Computed values

CdI2-type vanadium(II) chloride in P-3m1; PBE0 (remark: in its own antiferromagnetic order); magnetic moment 0.00 μB per atom
As1 Mg1 Ni2 P1 in Fmm2; PET-OMat-S (machine-learned potential); volume 14.6 Å³ per atom
β-MnS in F-43m; DFT-LDA; spin moment of Mn 0.17 μB; vs lab value: ordered moment 5 μB (β, zinc blende, for Mn)
Ac2 Ag1 O4 in I4/mmm; r²SCAN; daylight through a 10 nm film 94 %; width of hyperbolic range 1.29 eV; mean interband ε2 from 800 to 2500 nm 0.29
Cd2 F9 Pb1 Tl3 in P-3m1; r²SCAN; electrons per atom (filled shells, Pb 6p) 0.7; band centre from the valence band top (filled shells, Pb 6p) -3.66 eV; electrons per atom (filled shells, Cd 4d) 9.9; band centre from the valence band top (filled shells, Cd 4d) -6.11 eV; electrons per atom (filled shells, F 2p) 5.7; band centre from the valence band top (filled shells, F 2p) -2.95 eV
Na2TaPN4 in I-4; r²SCAN; nearest neighbours (P–N) 1.64 Å; nearest neighbours (Ta–N) 1.92 Å; nearest neighbours (Na–N) 2.47 Å
As2 Cs2 O7 Sr1 in C2/c; HSE; calculated least direct gap 5.80 eV; calculated band gap with spin-orbit coupling 5.80 eV
Br6 Ga1 In1 Th1 in P-31c; r2SCAN+rVV10; calculated least direct gap with spin-orbit coupling 2.80 eV
Hf1 N1 Ti3 in C2/m, slab: large; RPBE (remark: −1.22 eV and −0.95 eV on other faces); adsorption energy of H by RPBE -1.237 eV
MgZnSe2 in P-4m2; r2SCAN+rVV10; bulk modulus 58 GPa
BaRh in Pnma; r²SCAN; wavelength (dip in reflectance) 460 nm; reflectance (dip in reflectance) 48 %
Li3PSe4 in I-42m; optPBE-vdW; hole mass (harmonic mean over directions) 1.060 m_e; shear modulus (Hill average) 10.78 GPa; Young's modulus (Hill average) 28.69 GPa; elastic constant C11 40.49 GPa; elastic constant C12 20.97 GPa